First-principles data

At the DFT (r2SCAN) level, As3Cu11 (space group Amm2) shows a Bader partial charge averaged over Cu sites of 0.12 e and a Bader partial charge averaged over As sites of -0.45 e. According to DFT-PBEsol, Cd4FeOSe4 (space group I-4) has an E_f of -0.50 eV/atom. According to r2SCAN+rVV10, CuNaSe3Te (space group P21/m) has an optical dielectric constant (real part, 633 nm) of 15 and a dielectric loss factor ε″ at 633 nm wavelength of 17. According to DFT (r2SCAN), As4HfNi3PdTiZr (space group Pm) has a N_5d(E_F) of Hf in states/(eV·Hf atom) of 0.18, a N_4d(E_F) of Zr in states/(eV·Zr atom) of 0.19, a N_3d(E_F) of Ti in states/(eV·Ti atom) of 0.34, a N_3d(E_F) of Ni in states/(eV·Ni atom) of 0.15, a N_4d(E_F) of Pd in states/(eV·Pd atom) of 0.062 and a N_4s(E_F) of As in states/(eV·As atom) of 0.004. According to DFT (r2SCAN), BiPt2Sc2 (space group P4/mbm) has a σ_abs/V for a small spherical nanoparticle in water at λ = 400–700 nm of 17 μm²/μm³ and a σ_abs/V for a small spherical nanoparticle in water at λ = 700–1350 nm of 3.2 μm²/μm³. According to HSE06+SOC, n-type carriers in AlGeNa (space group P4/nmm) has a maximum PF/τ at 300 K of 5.4 ×10¹⁰ W/(m K² s), a maximum PF/τ at 600 K of 20 ×10¹⁰ W/(m K² s) and a maximum PF/τ at 900 K of 40 ×10¹⁰ W/(m K² s). At the r2SCAN+SOC level, holes in beta-Sn2P2O7 (space group P-1) (remark: The holes are so heavy that they may hop rather than move in bands, which the calculation assumes) shows a S at carrier concentration 1e+18 cm⁻³ and T = 600 K of 721 μV K⁻¹, a S at carrier concentration 1e+19 cm⁻³ and T = 600 K of 523 μV K⁻¹, a S at carrier concentration 1e+20 cm⁻³ and T = 600 K of 324 μV K⁻¹ and a S at carrier concentration 1e+21 cm⁻³ and T = 600 K of 126 μV K⁻¹. According to r2SCAN shifted to the HSE06 gap, BaPb3Ti4O12 (space group Pmm2) has a photon energy at which the direct absorption coefficient reaches 1 μm⁻¹ of 3.87 eV, a computed blueshift of the absorption onset from the bandgap of 0.75 eV, a photon energy at which the direct absorption coefficient reaches 10 μm⁻¹ of 4.35 eV, a direct-transition absorption coefficient α(589 nm) of 0.00 per μm and an ideal solar cell efficiency for a 0.5 μm thick absorber with direct absorption only of 0.2 %. According to DFT (r2SCAN), BaTh10MgP12 (space group P63/mmc) has a theoretical density of 7.73 g/cm³, an energy relative to competing phases of 27 meV per atom, a cohesive energy of 5.95 eV/atom and a N(E_F) of 0.44 per eV per atom. According to r2SCAN+D3(BJ), H2In2SSe (space group P1) (superlattice, 1/1 stacking) has a hole eff. mass (directional harmonic avg.) of 2.194 m_e. According to DFT-PBEsol, LaNiO2 (space group P4/mmm) has a computed band gap of 0.00 eV. At the DFT (r2SCAN) level, GeRu3Sc4 (space group R-3m) shows an optical dielectric constant (real part, 633 nm) of -0.81 and a dielectric loss factor ε″ at 633 nm wavelength of 14. At the DFT (r2SCAN) level, BeMgO4Zn2 (space group I-42m) (remark: signs depend on the cell's orientation) shows an electro-optic coefficient r63 of -1.70 pm/V and an electro-optic coefficient r41 of -1.51 pm/V. According to SevenNet-l3i5 (machine-learned potential), Cr6N2PdPt (space group Fm-3m) has a lowest zone-centre optic mode frequency (negative when imaginary) of -131.0 1/cm. At the r2SCAN+SOC level, W4Mo2C3Si3 (space group P3m1) shows an E_f of -0.07 eV/atom. At the DFT-PBEsol level, L12 PdCu3 (space group Pm-3m) shows an E_f of -0.10 eV/atom. According to DFT (r2SCAN), a neutral Ir-on-Nb antisite (12-fold site) in Nb4Ru5Ir (space group P-1) (30-atom cell) has an electronic density of states near the Fermi level (within about 0.4 eV) of 0.647 states/eV per atom. At the r2SCAN+rVV10 level, IrS4 (space group P21/c) (at 300 kelvin) shows a 50% thermal conductivity accumulation frequency of 43 1/cm and a 90% thermal conductivity accumulation frequency of 98 1/cm. At the DFT (r2SCAN) level, Mg15Ti (space group P-6m2) shows a N_3d(E_F) of Ti in states/(eV·Ti atom) of 2.10. According to r2SCAN+rVV10, ClH2K3 (space group P-3m1) has a mean atomic volume of 25.1 Å^3/atom. According to SCAN+rVV10, In2CdTe2 (space group P21/m) (remark: doubtful: it includes the strain energy of another functional's geometry) has an E_f of -0.20 eV/atom. According to DFT (r2SCAN), Ba3CCl4O3 (space group Pnma) has an electron effective mass of 1.30 m_e. According to hybrid DFT (HSE06), ordered Al1.5Ga0.5S2Se (space group Cm) has a lowest zone-centre optic mode frequency (negative when imaginary) of 59.35 1/cm. At the DFT (LDA) level, Sn substituting for P in Ga3AlP4 (space group I-42m) (1 in 16) (remark: doubtful: it includes the strain energy of another functional's geometry) shows a substitutional energy of 2.17 eV.